According to r²SCAN, Ti3NbPd2 (P4/mmm) has a plasma frequency ω_p of 4.33 eV, a Fermi velocity v_F (rms) of 3.14 ×10⁵ m/s, a λ × ρ_0 of 8.73 ×10⁻¹⁶ Ω m², an ω_p,min of 3.56 eV, a maximum plasma frequency of 4.67 eV and a ρλ product along the best axis of 7.34 ×10⁻¹⁶ Ω m². At the r²SCAN level, Ca2 Sr1 Zn4 (Immm) shows a volume per atom of 25.8 A^3/atom. According to vdW-DF-cx, Au5 Sn1 Zn4 (P4/mmm) (remark: doubtful: it includes the strain energy of another functional's geometry) has an E_f of -0.19 eV atom⁻¹. At the r2SCAN+U level, Mg2CrNb2O8 (C2/c) shows a ∂E_g/∂p of -62.1 meV/GPa, a calculated change in band gap per unit volumetric strain of 8.01 eV, a calculated direct-gap volume deformation potential a_V of 7.70 eV, a slope of ln(magnetic moment) vs. ln(volume) of 0.28 and a hydrostatic bulk modulus of 129 GPa. According to r²SCAN, ZrTiIn2 (P4/mmm) has an unscreened Drude plasma frequency ħω_p of 3.24 eV, a lowest bulk plasmon energy of 13.84 eV, an absorptance averaged over the solar spectrum in the opaque limit of 47 %, a visible light transmittance of a 10 nm film of 28 % and an average interband ε₂ between 800 and 2500 nm of 32. According to r²SCAN, RhGa on Si(110) has an interface energy per unit area of 0.15 J m-2. At the r²SCAN level, Ge1 Sc4 Te4 (C2/m) shows an E_f of -1.33 eV atom⁻¹. According to r²SCAN, the (131) surface of NbW2CoB3 (Cmcm) has a surface energy γ of 3.43 J m-2. At the r2SCAN+rVV10 level, K3 S8 Y3 Zr1 (R-3m) shows a hole effective mass in the ab plane of 0.62 m_0 and a m_h* along c of 9.2 m_0. According to r²SCAN, lithium strontium aluminum fluoride (P21/c) has a mean Bader effective charge Q_B of Li of 0.92 e, a mean Bader effective charge Q_B of Sr of 1.76 e, a mean Bader effective charge Q_B of Al of 2.63 e and a mean Bader effective charge Q_B of F of -0.89 e. According to r2SCAN+rVV10, InAs(111)A [F-43m] on top of Bi2Te2Se(0001) [R-3m] has an interfacial work of separation of 0.38 J m-2 and a d_min (film–substrate) of 3.20 Å. At the r²SCAN level, Al2 C2 Nb3 Ti1 (P3m1) (remark: metallic, and in good metals electrons carry most of the heat) shows an electronic contribution to the thermal conductivity (WF law, PBEsol, 300 K) of 30 W/mK, a K/μ of 1.45, a longitudinal speed of sound of 7.61 km/s, a transverse sound velocity of 4.56 km/s, a mean sound velocity v_m of 5.04 km/s, a Debye temp. of 618 K and a κ_ph,min of 1.6 W/mK.